| crystal | symmetry | theory | result |
|---|---|---|---|
| FeCoSb6 | C2/m, No. 12 | r²SCAN | mean net atomic charge of Fe from Bader analysis 0.05 e; mean net atomic charge of Co from Bader analysis -0.23 e; mean net atomic charge of Sb from Bader analysis 0.03 e |
| SrPt5Sb2 | Immm, No. 71 | r²SCAN | mean net atomic charge of Sr from Bader analysis 1.45 e; mean net atomic charge of Pt from Bader analysis -0.56 e; mean net atomic charge of Sb from Bader analysis 0.69 e |
| AuPaI6 | P-1 | r2SCAN+rVV10 | mean net atomic charge of Au from Bader analysis 0.00 e; mean net atomic charge of Pa from Bader analysis 2.13 e; mean net atomic charge of I from Bader analysis -0.35 e |
| Li3TbSc2Se6 | C2/m | r²SCAN | mean net atomic charge of Li from Bader analysis 0.91 e; mean net atomic charge of Tb from Bader analysis 1.87 e; mean net atomic charge of Sc from Bader analysis 1.82 e; mean net atomic charge of Se from Bader analysis -1.37 e |